Calculated properties

Compound  Space group  Theory  Remark  Magnetic moment [μB per formula unit]
Li5ReO5  C2/m  r2SCAN  -  0.00
EuZnAlP₂  #11  PBE  another spin order may be lower  7.01
Ti₈In₄BN₃  #164  r2SCAN  -  0.00
TbFCl₂  #15  TASK  other calculations of this phase find no net moment  6.0
ScHfSi  #46  r2SCAN  -  0.00
MnIr₂In₄  #166  vdW-DF-cx  not the ground state  3.33
K₃TlNbO₃F₃  #107  r2SCAN+rVV10  -  0.00
VPdAu₆  #12  optB88-vdW  another spin order may be lower  2.69
Fe₂Co₂Ni₂GaAl  #115  r2SCAN  -  10.7
MnPaSbO₆  #163  r2SCAN+U  -  0.00
CuNbVO₆  #1  PBEsol+U  another spin order may be lower  1.00
LiNpBe₂H₈  #164  r2SCAN  -  4.00
rock-salt yttrium monoxide  -  r2SCAN  -  0.00
PtGeTe  #198  r2SCAN+rVV10  -  0.00
MnZn  #221  PW91  other calculations of this phase find no net moment  2.98
TiTaO4  I-4m2  PBEsol  -  0.69
FeRu7  Fm-3m  BEEF-vdW  another spin order may be lower  1.61
CeTbSe₃  #62  r2SCAN  4f moments left out; the magnetic order is undecided  1.0
Sc₂CrN₃  #12  PBE0  doubtful: the cell isn't fully relaxed  0.00
LaYCo2Ge2C  Cm  r2SCAN  -  0.00
CaLa₂In₃  #164  r2SCAN+rVV10  -  0.00
Bi4Ge2Te5  R-3m  r2SCAN+D4  -  0.00
SrAlH₄Cl  #2  r2SCAN  -  0.00
yttrium(III) telluride (Y₂Te₃)  #11  PBE  -  0.00
Tl₃TaTe₄  #217  PBE0  -  0.00
Cu₂ZnTcO₆  #1  r2SCAN+rVV10  -  1.0
Fe₄Pt₃Mn  #47  r2SCAN+SOC  another spin order may be lower  16.80
Ir₉CdSn₈Bi₂  #164  r2SCAN  -  0.00
Ti₄FeCu  #123  r2SCAN  -  0.00
PdPtI₄  #20  HSE06+D3  -  0.00
Ti53InC27N27  P1  r2SCAN  -  0.00
Si3KrO6  R-3m  r2SCAN  -  0.00